Calculated properties

compound & space group & functional & calculated VBM–CBM gap [eV] \\
\hline
InGa2As2P & Cm & HSE06 hybrid DFT & 0.76 \\
strontium actinium iron oxide (SrAc$_3$Fe$_4$O$_{12}$) & Amm2, no. 38 & r2SCAN+U & 0.00 \\
strontium indium sulfide (Sr$_2$In$_2$S$_5$) & Ima2, no. 46 & B1WC & 1.45 \\
half-Heusler TiPtGe & - & GW (G0W0 from r2SCAN) & 1.19 \\
CuIn$_2$GeO$_6$ & Pna2$_1$, no. 33 & r2SCAN meta-GGA & 0.24 \\
UOIBr & Pc, no. 7 & HSE06 hybrid DFT & 1.83 \\
Sn2GeSe4 & C2/m & DFT-LDA & 0.00 \\
ordered GeAs$_{0.5}$P$_{0.5}$ & P6$_3$mc, no. 186 & HSE06 hybrid DFT & 1.11 \\
intermetallic BaRhSn & Pnma, no. 62 & r2SCAN meta-GGA & 0.00 \\
calcium palladium zinc phosphide (Ca$_2$PdZnP$_2$) & P$\bar{6}$m2, no. 187 & vdW-DF-cx & 0.00 \\
hafnium tin oxide (HfSnO$_4$) & P2/c, no. 13 & r2SCAN meta-GGA & 4.12 \\
cesium potassium titanium selenide (CsKTiSe$_3$) & C2/m, no. 12 & HSE06 hybrid DFT & 2.07 \\